- F8InNb in Amm2, orthorhombic: PET-MAD-S 1.6+D3(BJ) (machine-learned potential) cell volume (Z = 2) 246.3 Å³
- Cu2SbTe3 in Cc, monoclinic: PBEsol cell volume (24 atoms) 657.4 Å³
- K2NiF4-type O4SnSr2 in I4/mmm, tetragonal: r2SCAN cell volume (Z = 2) 207.8 Å³
- B2Cu2S3 in P31m, trigonal: PBE cell volume (14 atoms) 202.9 Å³
- In4PbSi in R3m: MACE-MPA-0 (machine-learned potential) cell volume (hexagonal axes) 509.3 Å³, number of formula units Z 3
- Y2FeAlO6 in Fm-3m: SevenNet-l3i5 (machine-learned potential) cell volume (40 atoms) 433.8 Å³
- Al3O6Y in R3, rhombohedral: PBEsol cell volume (hexagonal axes) 288.2 Å³, number of formula units Z 3
- AlGaPt4 in Pmc21, orthorhombic: r2SCAN cell volume 177.2 Å³, number of formula units Z 2
- AgAsSr in P63/mmc, hexagonal: PBE+D3(BJ) cell volume (6 atoms) 145.3 Å³
- PH3S in R3m: r²SCAN+D4 cell volume (hexagonal axes) 197.0 Å³, number of atoms in the cell 15, volume per atom 13.13 Å³
- NaNdS2 in R-3m: PBE cell volume (hexagonal axes, Z = 3) 293.8 Å³
- Al2As2Sn in I41md, tetragonal: r²SCAN+rVV10 cell volume (20 atoms) 505.8 Å³, volume per atom 25.29 Å³
- Mg5S3Se2 in Cm: PBEsol cell volume 478.5 Å³, number of formula units Z 2, volume per atom 23.93 Å³
- rocksalt PbSe: PBEsol cell volume 227.7 Å³, number of formula units Z 4
- AgBaInMg3 in P-6m2, hexagonal: r2SCAN cell volume 161.9 Å³, number of atoms in the cell 6
- TeYb in Fm-3m, cubic: HSE06 cell volume (Z = 4) 262.2 Å³
- delafossite LuAgO2 in R-3m: r2SCAN cell volume (hexagonal axes) 187.2 Å³, number of formula units Z 3
- O5SnTi2 in C2/c, monoclinic: r²SCAN+rVV10 cell volume (Z = 8) 809.0 Å³
- HfN4Ti2 in Cmcm, orthorhombic: r2SCAN cell volume 287.8 Å³, number of formula units Z 4
- SrGeTeS6 in P-31m: PBE cell volume (18 atoms) 461.3 Å³
- Na2Ho3F11 in P1: PBEsol cell volume 216.0 Å³, number of atoms in the cell 16
- S3TeZr2 in P3m1, trigonal: PBE+D3(BJ) cell volume 139.9 Å³, number of atoms in the cell 6
- LaNaO6Ti2 in R32, rhombohedral: r2SCAN cell volume (hexagonal axes, 30 atoms) 345.3 Å³
- Ba2CaS3 in P-3m1: PBEsol cell volume (Z = 1) 171.1 Å³